Task: estimate the r2SCAN shifted to the HSE06 gap result for gallium vanadium oxide (Ga3VO7) in R3m, #160.
Answer: static refractive index n(0) 1.94, ion-clamped dielectric constant 3.77, real refractive index (589 nm) 1.98, optical anisotropy Δn in the long-wavelength limit 0.061, birefringence Δn at 589 nm 0.067 and Abbe's number 30

Task: estimate the hybrid DFT (HSE06) result for the aluminum self-interstitial in indium aluminum antimonide (InAlSb2) in R3m, #160 (remark: further charges may be stable).
Answer: (+1/0) level relative to the valence band maximum 1.16 eV and (+1/0) level's depth below the conduction band minimum 0.00 eV

Task: estimate the DFT (r2SCAN) result for La7Ir5In6Ge3 in P-6.
Answer: cell volume per atom 24.3 Å3/atom

Task: estimate the DFT (r2SCAN) result for the (10-10) surface of Nb4GaGeC2 in P-6m2.
Answer: r²SCAN ΔE_ads(F) -1.755 eV

Task: estimate the r2SCAN+rVV10 result for the Mössbauer signal from 121Sb nuclei in Tl4SbBr7 in C2/m, #12.
Answer: Sb isomer shift relative to InSb -8.85 mm/s, nuclear quadrupole coupling constant of antimony -3.39 mm/s, EFG V_zz (Sb) 7.74 ×10²¹ V/m² and Sb-site field-gradient asymmetry parameter 0.67

Q: What does hybrid DFT (HSE06) give for the oxygen vacancy in barium niobium oxide (BaNb2O4) in Pbcm, #57 (Wyck. 4d, x/a = 0.48, y/b = 0.65, z/c = 0.25)?
A: The (0/-1) level relative to the valence band maximum is 1.12 eV and the (0/-1) level's depth below the conduction band minimum is 0.34 eV.

Task: estimate the r2SCAN+rVV10 result for LaBiS3 in P21/m (at 300 K).
Answer: force from third-order IFCs as % of that from second-order IFCs at classical thermal displacements 19, 4ph percentage of the scattering rate of heat-carrying modes 8 and coherence contribution to lattice thermal conductivity in percent 12

Task: estimate the r2SCAN+rVV10 result for P21/m Nb2Se3(10-1) on Pnna GeAsSe(001).
Answer: shortest nearest-neighbour distance across the interface 3.40 Å and dipole potential step across the interface 0.09 eV